Simulation summary

With r2SCAN, we obtain for Tl2ZrTeO6 (R3) a magnetic moment per formula unit of 0.00 μB.